Calculated properties

formula	symmetry	case	functional	remark	result
InGaZnO4 (indium gallium zinc oxide)	P2/m	hafnium replacing indium neighboring a zinc monovacancy, an ordered alloy	DFT-r2SCAN	-	metastable (0/1-) charge transition level above the VBM 0.22 eV
zinc-blende indium monophosphide	F-43m	magnesium replacing indium neighboring an indium monovacancy	DFT-r2SCAN	Mg_In–v_In can rearrange into a lower defect	metastable (1-/2-) charge transition level above the VBM 0.71 eV; metastable (2-/3-) charge transition level above the VBM 0.59 eV
monoclinic zirconium(IV) oxide	-	strontium replacing zirconium neighboring yttrium replacing zirconium	DFT-r2SCAN	-	metastable (2-/3-) charge transition level above the VBM 0.56 eV
ordered Hf0.5Zr0.5O2	Pc	strontium replacing hafnium neighboring tantalum replacing hafnium, an ordered alloy	DFT-r2SCAN	the host may rearrange around Sr_Hf–Ta_Hf(+1)	metastable (1+/0) charge transition level above the VBM 0.26 eV
diamond cubic Si	Fd-3m	Sb on Si's site next to interstitial Cl	DFT-HSE06	Sb_Si–Cl_i(+2) is lower with its parts further apart	metastable (2+/1+) charge transition level above the VBM 0.70 eV; metastable (2+/1+) charge transition level below the CBM 0.44 eV
monoclinic hafnium(IV) oxide	P21/c	carbon replacing oxygen neighboring titanium replacing hafnium	DFT-HSE06	-	metastable (5+/4+) charge transition level above the VBM 1.70 eV; metastable (5+/4+) charge transition level below the CBM 3.98 eV; metastable (4+/3+) charge transition level above the VBM 2.44 eV; metastable (4+/3+) charge transition level below the CBM 3.25 eV; metastable (3+/2+) charge transition level above the VBM 2.16 eV; metastable (3+/2+) charge transition level below the CBM 3.53 eV
β-trisilicon tetranitride	-	carbon replacing nitrogen neighboring oxygen in an interstitial position	DFT-r2SCAN	the host may rearrange around C_N–O_i(-3)	metastable (2-/3-) charge transition level above the VBM 2.81 eV
wurtzite aluminium nitride	P63mc	germanium replacing aluminum neighboring germanium replacing aluminum	DFT-r2SCAN	-	metastable (2+/1+) charge transition level above the VBM 3.89 eV; metastable (1+/0) charge transition level above the VBM 3.15 eV; metastable (0/1-) charge transition level above the VBM 4.70 eV
cubic yttrium sesquioxide	Ia-3	yttrium monovacancy neighboring hydrogen in an interstitial position	DFT-r2SCAN	-	metastable (0/1-) charge transition level above the VBM 0.47 eV; metastable (1-/2-) charge transition level above the VBM 0.81 eV
zinc-blende ZnS	-	aluminum replacing zinc neighboring a sulfur monovacancy	DFT-HSE06	-	metastable (3+/2+) charge transition level above the VBM 1.06 eV; metastable (3+/2+) charge transition level below the CBM 2.32 eV; metastable (2+/1+) charge transition level above the VBM 0.89 eV; metastable (2+/1+) charge transition level below the CBM 2.48 eV; metastable (1+/0) charge transition level above the VBM 2.60 eV; metastable (1+/0) charge transition level below the CBM 0.78 eV
cubic aluminium arsenide	-	hydrogen in an interstitial position	DFT-HSE06	-	metastable (1+/0) charge transition level above the VBM 1.60 eV; metastable (1+/0) charge transition level below the CBM 0.49 eV; metastable (0/1-) charge transition level above the VBM 0.47 eV; metastable (0/1-) charge transition level below the CBM 1.62 eV
hexagonal La2O3	P-3m1	Si on La's site next to Si on La's site	DFT-HSE06	-	metastable (2+/1+) charge transition level above the VBM 4.95 eV; metastable (2+/1+) charge transition level below the CBM 0.36 eV; metastable (1+/0) charge transition level above the VBM 3.58 eV; metastable (1+/0) charge transition level below the CBM 1.73 eV
corundum (aluminum(III) oxide)	-	carbon replacing oxygen neighboring copper in an interstitial position	DFT-r2SCAN	a level of C_O–Cu_i may be missing	metastable (2+/1+) charge transition level above the VBM 1.88 eV
ZnTe (zinc telluride)	F-43m	aluminum replacing zinc neighboring a tellurium monovacancy	DFT-r2SCAN	Al_Zn–v_Te can rearrange into a lower defect	metastable (3+/2+) charge transition level above the VBM 0.12 eV; metastable (2+/1+) charge transition level above the VBM 0.16 eV
4H-SiC	P63mc	O on C's site next to a vacancy of C	DFT-r2SCAN	-	metastable (4+/3+) charge transition level above the VBM -0.17 eV; metastable (3+/2+) charge transition level above the VBM -0.07 eV